DFT results

Formula & Symmetry & Method & Remark & Result \\
\hline
Ga3AsS3 & Cm & r2SCAN + SOC & - & intrinsic thermopower along the most conductive direction at 900 K -148 μV/K; undoped Seebeck coefficient along the second-best conducting direction at 900 K -763 μV/K; undoped Seebeck coefficient along the third-best conducting direction at 900 K -454 μV/K \\
WMo3Te2Se6 & P3m1 & r2SCAN + SOC & The undoped crystal's own electrons and holes change the coefficient by 10 μV/K or more up to 10¹⁸ per cm³ at 600 K and up to 10²⁰ at 900 K, and the second set's often at heavier doping and lower temperature too. Those values, of which some even have their sign reversed, hang on the gap, and on giving electrons and holes the same relaxation time. r2SCAN usually makes a gap too narrow. HSE06 gives these bands a gap of 0.83 eV & undoped thermopower at 300 K with ∇T along a -122 μV/K; undoped thermopower at 600 K with ∇T along a -126 μV/K; undoped thermopower at 900 K with ∇T along a -123 μV/K \\
Mg3Si9B36C & R3m & HSE06 + SOC & - & undoped thermopower at 900 K with ∇T along a -478 μV/K; intrinsic Seebeck coefficient along the c axis at 900 K -456 μV/K \\
BaAg2SnSe2S2 & C2 & HSE06 + SOC & - & undoped Seebeck coefficient at 600 K -172 μV/K; undoped Seebeck coefficient at 900 K -89 μV/K \\
La2MgZnS5 & Cmc21 & r2SCAN + SOC & - & undoped thermopower at 900 K with ∇T along a -446 μV/K; thermopower S (undoped, b direction, 900 K) 60 μV/K \\
Ge3Si13 & P1 & HSE06 + SOC & - & undoped Seebeck coefficient at 600 K -92 μV/K; undoped Seebeck coefficient at 900 K -38 μV/K \\
β-V2O5 & P21/m & r2SCAN + SOC & - & undoped Seebeck coefficient at 900 K -708 μV/K \\
GeAs2Se4 & R-3m & r2SCAN + SOC & The undoped crystal's own electrons and holes change the coefficient by 10 μV/K or more up to 10¹⁸ per cm³ at 600 K and up to 10¹⁹ at 900 K, and the second set's often at heavier doping and lower temperature too. Those values, of which some even have their sign reversed, hang on the gap, and on giving electrons and holes the same relaxation time. r2SCAN usually makes a gap too narrow. HSE06 gives these bands a gap of 0.75 eV & intrinsic Seebeck coefficient along the c axis at 300 K 712 μV/K; intrinsic Seebeck coefficient along the c axis at 600 K 384 μV/K; intrinsic Seebeck coefficient along the c axis at 900 K 217 μV/K \\
HfZrSeS5 & Pm & r2SCAN + SOC & The undoped crystal's own electrons and holes change the coefficient by 10 μV/K or more up to 10¹⁸ per cm³ at 900 K, and the second set's often at heavier doping and lower temperature too. Those values hang on the gap, and on giving electrons and holes the same relaxation time. r2SCAN usually makes a gap too narrow. HSE06 gives these bands a gap of 1.76 eV & intrinsic thermopower along the most conductive direction at 600 K 271 μV/K; intrinsic thermopower along the most conductive direction at 900 K 170 μV/K; undoped Seebeck coefficient along the second-best conducting direction at 600 K -1102 μV/K; undoped Seebeck coefficient along the second-best conducting direction at 900 K -822 μV/K; undoped Seebeck coefficient along the third-best conducting direction at 600 K 85 μV/K; undoped Seebeck coefficient along the third-best conducting direction at 900 K 130 μV/K \\
Sb2AsSe2 & C2/m & HSE06 + SOC & - & intrinsic thermopower along the most conductive direction at 300 K -438 μV/K; intrinsic thermopower along the most conductive direction at 600 K -303 μV/K; intrinsic thermopower along the most conductive direction at 900 K -268 μV/K; undoped Seebeck coefficient along the second-best conducting direction at 300 K 394 μV/K; undoped Seebeck coefficient along the second-best conducting direction at 600 K 269 μV/K; undoped Seebeck coefficient along the second-best conducting direction at 900 K 231 μV/K \\
yttrium(III) selenide & C2/m & HSE06 + SOC & - & intrinsic thermopower along the most conductive direction at 900 K -434 μV/K; undoped Seebeck coefficient along the second-best conducting direction at 900 K -386 μV/K; undoped Seebeck coefficient along the third-best conducting direction at 900 K -246 μV/K \\
Ag2SiTe2Se & Cmc21 & HSE06 + SOC & - & undoped thermopower at 600 K with ∇T along a -181 μV/K; undoped thermopower at 900 K with ∇T along a 16 μV/K; thermopower S (undoped, b direction, 600 K) -625 μV/K; thermopower S (undoped, b direction, 900 K) -298 μV/K; intrinsic Seebeck coefficient along the c axis at 600 K -780 μV/K; intrinsic Seebeck coefficient along the c axis at 900 K -475 μV/K \\
Ca2SnTe3 & Immm & HSE06 + SOC & - & undoped thermopower at 900 K with ∇T along a -219 μV/K; thermopower S (undoped, b direction, 900 K) -326 μV/K; intrinsic Seebeck coefficient along the c axis at 900 K 353 μV/K \\
HfTi2Pt4Sb4 & I-42m & r2SCAN + SOC & The undoped crystal's own electrons and holes change the coefficient by 10 μV/K or more up to 10¹⁹ per cm³ at 900 K, and the second set's often at heavier doping and lower temperature too. Those values hang on the gap, and on giving electrons and holes the same relaxation time. HSE06 gives these bands a gap of 1.36 eV & undoped thermopower at 600 K with ∇T along a 297 μV/K; undoped thermopower at 900 K with ∇T along a 201 μV/K; intrinsic Seebeck coefficient along the c axis at 600 K -294 μV/K; intrinsic Seebeck coefficient along the c axis at 900 K -160 μV/K \\
YbZnPb & P63mc & r2SCAN + SOC & The undoped crystal's own electrons and holes change the coefficient by 10 μV/K or more up to 10²¹ per cm³ at 300 K, up to 10²¹ at 600 K and up to 10²¹ at 900 K, and the second set's often at heavier doping and lower temperature too. Those values, of which some even have their sign reversed, hang on the overlap, and on giving electrons and holes the same relaxation time. r2SCAN can close a real gap & undoped thermopower at 300 K with ∇T along a -60 μV/K; undoped thermopower at 600 K with ∇T along a -70 μV/K; undoped thermopower at 900 K with ∇T along a -70 μV/K; intrinsic Seebeck coefficient along the c axis at 300 K -42 μV/K; intrinsic Seebeck coefficient along the c axis at 600 K -62 μV/K; intrinsic Seebeck coefficient along the c axis at 900 K -62 μV/K \\
CaAgP & P-62m & r2SCAN + SOC & The undoped crystal's own electrons and holes change the coefficient by 10 μV/K or more up to 10¹⁸ per cm³ at 300 K, up to 10¹⁹ at 600 K and up to 10¹⁹ at 900 K, and the second set's often at heavier doping and lower temperature too. Those values hang on the gap, and on giving electrons and holes the same relaxation time. r2SCAN usually makes a gap too narrow. HSE06 gives these bands a gap of 0.18 eV & undoped Seebeck coefficient at 300 K 15 μV/K; undoped Seebeck coefficient at 600 K 16 μV/K; undoped Seebeck coefficient at 900 K 14 μV/K \\
MgBeSi2As4 & I-4 & HSE06 + SOC & - & undoped thermopower at 900 K with ∇T along a -293 μV/K; intrinsic Seebeck coefficient along the c axis at 900 K -82 μV/K \\
Al2Te5 & I4/m & HSE06 + SOC & - & undoped Seebeck coefficient at 900 K 49 μV/K \\
CsMo3S3 & P63/m & HSE06 + SOC & - & undoped Seebeck coefficient at 300 K 0 μV/K; undoped Seebeck coefficient at 600 K -2 μV/K; undoped Seebeck coefficient at 900 K -2 μV/K \\
LuRh3C & Pm-3m & r2SCAN + SOC & The undoped crystal's own electrons and holes change the coefficient by 10 μV/K or more up to 10²⁰ per cm³ at 300 K, up to 10²¹ at 600 K and up to 10²¹ at 900 K, and the second set's often at heavier doping and lower temperature too. Those values, of which some even have their sign reversed, hang on the overlap, and on giving electrons and holes the same relaxation time. r2SCAN can close a real gap. HSE06 gives these bands no gap & undoped Seebeck coefficient at 300 K -11 μV/K; undoped Seebeck coefficient at 600 K 1 μV/K; undoped Seebeck coefficient at 900 K 14 μV/K \\
Be2Sn2As3P & C2 & HSE06 + SOC & - & undoped Seebeck coefficient at 600 K -18 μV/K; undoped Seebeck coefficient at 900 K -1 μV/K \\
BaSr2AsN & P4/mmm & r2SCAN + SOC & The undoped crystal's own electrons and holes change the coefficient by 10 μV/K or more up to 10¹⁹ per cm³ at 300 K, up to 10²⁰ at 600 K and up to 10²⁰ at 900 K, and the second set's often at heavier doping and lower temperature too. Those values, of which some even have their sign reversed, hang on the gap, and on giving electrons and holes the same relaxation time. r2SCAN usually makes a gap too narrow. HSE06 gives these bands a gap of 0.50 eV & undoped thermopower at 300 K with ∇T along a -162 μV/K; undoped thermopower at 600 K with ∇T along a -183 μV/K; undoped thermopower at 900 K with ∇T along a -187 μV/K; intrinsic Seebeck coefficient along the c axis at 300 K -32 μV/K; intrinsic Seebeck coefficient along the c axis at 600 K 17 μV/K; intrinsic Seebeck coefficient along the c axis at 900 K 50 μV/K \\
SnGeTe2 & R3m & r2SCAN + SOC & The undoped crystal's own electrons and holes change the coefficient by 10 μV/K or more up to 10¹⁹ per cm³ at 300 K, up to 10²⁰ at 600 K and up to 10²⁰ at 900 K, and the second set's often at heavier doping and lower temperature too. Those values, of which some even have their sign reversed, hang on the overlap, and on giving electrons and holes the same relaxation time. r2SCAN can close a real gap. HSE06 gives these bands a gap of 0.05 eV & undoped Seebeck coefficient at 300 K -57 μV/K; undoped Seebeck coefficient at 600 K -85 μV/K; undoped Seebeck coefficient at 900 K -91 μV/K \\
TbPdAs & Pnma & r2SCAN + SOC & The undoped crystal's own electrons and holes change the coefficient by 10 μV/K or more up to 10¹⁹ per cm³ at 300 K, up to 10²⁰ at 600 K and up to 10²⁰ at 900 K, and the second set's often at heavier doping and lower temperature too. Those values, of which some even have their sign reversed, hang on the overlap, and on giving electrons and holes the same relaxation time. r2SCAN can close a real gap. In the DFT code and without spin-orbit coupling, HSE06 gives these bands no gap & undoped Seebeck coefficient at 300 K 5 μV/K; undoped Seebeck coefficient at 600 K -8 μV/K; undoped Seebeck coefficient at 900 K -22 μV/K \\
CaIr2B2 & Fddd & HSE06 + SOC & - & undoped thermopower at 300 K with ∇T along a -14 μV/K; undoped thermopower at 600 K with ∇T along a -23 μV/K; undoped thermopower at 900 K with ∇T along a -31 μV/K; thermopower S (undoped, b direction, 300 K) 6 μV/K; thermopower S (undoped, b direction, 600 K) 14 μV/K; thermopower S (undoped, b direction, 900 K) 23 μV/K \\
MgNi2H3 & Cmce & r2SCAN + SOC & The undoped crystal's own electrons and holes change the coefficient by 10 μV/K or more up to 10²⁰ per cm³ at 300 K, up to 10²¹ at 600 K and up to 10²¹ at 900 K, and the second set's often at heavier doping and lower temperature too. Those values hang on the overlap, and on giving electrons and holes the same relaxation time. r2SCAN can close a real gap & undoped Seebeck coefficient at 300 K 0 μV/K; undoped Seebeck coefficient at 600 K 2 μV/K; undoped Seebeck coefficient at 900 K 2 μV/K \\
HgZnSe2 & Pmn21 & r2SCAN + SOC & The undoped crystal's own electrons and holes change the coefficient by 10 μV/K or more up to 10¹⁸ per cm³ at 600 K and up to 10¹⁹ at 900 K, and the second set's often at heavier doping and lower temperature too. Those values, of which some even have their sign reversed, hang on the gap, and on giving electrons and holes the same relaxation time. r2SCAN usually makes a gap too narrow. HSE06 gives these bands a gap of 0.81 eV & undoped thermopower at 300 K with ∇T along a -212 μV/K; undoped thermopower at 600 K with ∇T along a -134 μV/K; undoped thermopower at 900 K with ∇T along a -102 μV/K; thermopower S (undoped, b direction, 300 K) -522 μV/K; thermopower S (undoped, b direction, 600 K) -280 μV/K; thermopower S (undoped, b direction, 900 K) -209 μV/K \\
HfCoAs & Pnma & r2SCAN + SOC & The undoped crystal's own electrons and holes change the coefficient by 10 μV/K or more up to 10²¹ per cm³ at 300 K, up to 10²¹ at 600 K and up to 10²¹ at 900 K, and the second set's often at heavier doping and lower temperature too. Those values, of which some even have their sign reversed, hang on the overlap, and on giving electrons and holes the same relaxation time. r2SCAN can close a real gap. HSE06 gives these bands no gap & undoped thermopower at 300 K with ∇T along a 29 μV/K; undoped thermopower at 600 K with ∇T along a 20 μV/K; undoped thermopower at 900 K with ∇T along a -1 μV/K; thermopower S (undoped, b direction, 300 K) -29 μV/K; thermopower S (undoped, b direction, 600 K) -42 μV/K; thermopower S (undoped, b direction, 900 K) -37 μV/K \\
half-Heusler ScPdSb & - & HSE06 + SOC & - & undoped Seebeck coefficient at 300 K 207 μV/K; undoped Seebeck coefficient at 600 K 84 μV/K; undoped Seebeck coefficient at 900 K 50 μV/K \\
AgSn2As3 & Cc & HSE06 + SOC & - & undoped Seebeck coefficient at 300 K -4 μV/K; undoped Seebeck coefficient at 600 K -33 μV/K; undoped Seebeck coefficient at 900 K -56 μV/K \\
AgBSe2 & C2/c & r2SCAN + SOC & - & undoped Seebeck coefficient at 900 K 63 μV/K \\
SrAl2Si2 & P-3m1 & HSE06 + SOC & - & undoped thermopower at 300 K with ∇T along a -59 μV/K; undoped thermopower at 600 K with ∇T along a -78 μV/K; undoped thermopower at 900 K with ∇T along a -88 μV/K; intrinsic Seebeck coefficient along the c axis at 300 K 25 μV/K; intrinsic Seebeck coefficient along the c axis at 600 K 48 μV/K; intrinsic Seebeck coefficient along the c axis at 900 K 63 μV/K \\